DFT results

Crystal & Symmetry & Theory & Computed electronic band gap at the HISS level [eV] & Computed HISS minimum direct gap minus fundamental gap [eV] & lab value \\
\hline
cadmium tin phosphide chalcopyrite & - & HISS & 1.58 & 0.00 & band gap = 1.2 eV \\
Cu2ZnSiTe2S2 & Fmm2 & HISS & 1.28 & 0.00 & - \\